Calculated properties

When K2TlVSe4 in I-42m (-2% uniaxial strain along [001]) is calculated with PBEsol+DMFT, the long-time d-shell moment in the paramagnet (maximum over sites) is 0.000 μ_B and the max. instantaneous d moment is 1.739 μ_B.

We ran PBEsol+DMFT on VMnIrNi in Pmmm, no. 47 and found that its long-time d-shell moment in the paramagnet (maximum over sites) is 1.446 μ_B, its max. instantaneous d moment is 2.443 μ_B and its mass enhancement m*/m is 2.530.

When NaLi2Rh3S6 in R-3, no. 148 is calculated with PBEsol+DMFT, the long-time d-shell moment in the paramagnet (maximum over sites) is 0.041 μ_B and the max. instantaneous d moment is 1.157 μ_B.

We ran PBEsol+DMFT on a (110)-oriented surface of IrCoPtAl in P4mm, no. 99 (5.9 Å thick layer) and found that its long-time d-shell moment in the paramagnet (maximum over sites) is 1.774 μ_B and its max. instantaneous d moment is 1.961 μ_B.

When LiAgVF6 in P312 (on the lattice of NaLiVF6) is calculated with PBEsol+DMFT, the long-time d-shell moment in the paramagnet (maximum over sites) is 1.899 μ_B and the max. instantaneous d moment is 2.135 μ_B.

When a (100)-oriented surface of BaCo2Ge2 in I4/mmm, no. 139 (4.0 Å thick layer) is calculated with PBEsol+DMFT, the long-time d-shell moment in the paramagnet (maximum over sites) is 0.345 μ_B, the max. instantaneous d moment is 1.416 μ_B and the mass enhancement m*/m is 1.510.

We ran PBEsol+DMFT on ZrTiVO in Immm, no. 71 and found that its long-time d-shell moment in the paramagnet (maximum over sites) is 0.406 μ_B, its max. instantaneous d moment is 1.937 μ_B and its mass enhancement m*/m is 1.310.

When VAu2 in Cmcm, no. 63 is calculated with PBEsol+DMFT, the long-time d-shell moment in the paramagnet (maximum over sites) is 2.299 μ_B and the max. instantaneous d moment is 2.777 μ_B.

We ran PBEsol+DMFT on Fe8Ag in I4/mmm, no. 139 ((001) biaxial strain, ε = -1.2%) and found that its long-time d-shell moment in the paramagnet (maximum over sites) is 1.905 μ_B and its max. instantaneous d moment is 2.411 μ_B.

We ran PBEsol+DMFT on the point defect Ca_{Ba} in 2H-BaNiO3 in P63/mmc, no. 194 (1 out of 6) and found that its long-time d-shell moment in the paramagnet (maximum over sites) is 0.000 μ_B and its max. instantaneous d moment is 1.177 μ_B.

We ran PBEsol+DMFT on HfTiAs in P-62m and found that its long-time d-shell moment in the paramagnet (maximum over sites) is 0.215 μ_B, its max. instantaneous d moment is 1.647 μ_B and its mass enhancement m*/m is 1.160.

When Mn2SiGe in P21 is calculated with PBEsol+DMFT, the long-time d-shell moment in the paramagnet (maximum over sites) is 0.866 μ_B, the max. instantaneous d moment is 2.064 μ_B and the mass enhancement m*/m is 2.032.